First-principles data

Formula  Symmetry  Method  Remark  Mixing enthalpy with respect to F-43m HfRhAs and F-43m HfIrAs [meV atom⁻¹]
As4 Hf4 Ir1 Rh3  P-43m  HSE06  doubtful: it includes the strain energy of another functional's geometry  -0.601